Computed values

PET-OMAD-S (machine-learned potential) run on HfNb₃Ru₂Zn₂ (I4mm, #107) finished: unit-cell volume (Z = 2) = 256.3 Å³
r2SCAN+U run on Na2VO2F (C2/m) finished: unit cell volume (12 atoms) = 130.0 Å³, volume per atom = 10.83 Å³
HSE06+D3 run on CdLi₂S₄Sn (C2/m, #12) finished: unit cell volume (Z = 4) = 712.0 Å³, volume per atom = 22.25 Å³
MACE-MPA-0 (machine-learned potential) run on CrP (C2/c, #15) finished: unit cell volume (8 atoms) = 92.90 Å³
PBEsol run on Fe (Cmcm, #63) (remark: doubtful) finished: unit cell volume = 39.17 Å³, number of atoms in the cell = 4
GFN1-xTB (tight binding) run on N₄Si₂Zr (Cc, #9) finished: cell volume (28 atoms) = 328.7 Å³, volume per atom = 11.74 Å³
r2SCAN run on AlFe₂V (Fm-3m, #225) finished: unit cell volume = 183.2 Å³, number of atoms in the cell = 16
HSE06 run on PtSrZn (P6₃/mmc, #194) finished: unit cell volume (6 atoms) = 143.8 Å³, volume per atom = 23.97 Å³
PBEsol run on Cd₂HgS₂Te (P3m1, #156) finished: cell volume (Z = 1) = 166.4 Å³
PBEsol run on Al₂N₃Sc (I-4m2, #119) finished: volume of the conventional unit cell = 140.1 Å³, number of atoms in the cell = 12
r2SCAN run on AgBi₂CsO₄ (C2/m, #12) finished: unit cell volume = 364.0 Å³, number of atoms in the cell = 16
optB88-vdW run on 1T-CrSe₂ finished: unit-cell volume = 62.82 Å³, number of atoms in the cell = 3, volume per atom = 20.94 Å³
LDA run on CaCdI₆Sr (P312, #149) finished: volume of the unit cell = 339.1 Å³, number of atoms in the cell = 9
r2SCAN run on AlGe₂Ni₉ (P4/mmm, #123) finished: volume of the unit cell (12 atoms) = 132.0 Å³
r2SCAN+rVV10 run on CaIn₄S₅ (Imm2, #44) finished: unit-cell volume = 453.6 Å³, number of atoms in the cell = 20, volume per atom = 22.68 Å³
PBEsol run on CuPt₂ (I4/mmm, #139) finished: conventional cell volume (6 atoms) = 83.06 Å³, volume per atom = 13.84 Å³